Calculated properties

crystal & space group & theory & result \\
\hline
Li2MoSe4 & Fd-3m & B3PW91 & unit cell volume (56 atoms) 1328 Å³ \\
lutetium hafnium niobium oxide (Lu$_3$Hf$_4$Nb$_3$O$_{20}$) & #2 & r2SCANh & volume of the conventional unit cell (Z = 2) 690.0 Å³; volume per atom 11.50 Å³ \\
Nb$_2$W$_3$Ta$_4$ intermetallic & #164 & r2SCAN+SOC & volume of the unit cell (9 atoms) 154.4 Å³ \\
barium nickel germanide (BaNi$_2$Ge) & #166 & PBEsol & unit-cell volume (hexagonal axes, 12 atoms) 238.7 Å³ \\
TaAlW2 & Fm-3m & LAK & unit-cell volume 265.6 Å³; number of atoms in the cell 16 \\
titanium aluminum oxide (Ti$_2$AlO$_5$) & #63 & PBEsol & unit cell volume 345.5 Å³; number of formula units Z 4 \\
ScRu2 & Fd-3m & PBE & volume of the conventional unit cell (24 atoms) 394.3 Å³; volume per atom 16.43 Å³ \\
Zr5Al2C3 & R-3m & vdW-DF-C09 & unit cell volume (hexagonal axes) 489.4 Å³; number of atoms in the cell 30 \\
PdAuAl intermetallic & #63 & r2SCAN & cell volume V (12 atoms) 183.7 Å³ \\
Ni4Pt2RuCo & Pmmm, orthorhombic & LDA & unit cell volume 93.64 Å³; number of atoms in the cell 8 \\
zinc oxide (ZnO) & #156 & PET-OMat-S+D3(BJ) (machine-learned potential) & unit cell volume (Z = 8) 194.1 Å³ \\
WSe3 & Im-3 & PBEsol & cell volume 693.1 Å³; number of atoms in the cell 32; volume per atom 21.66 Å³ \\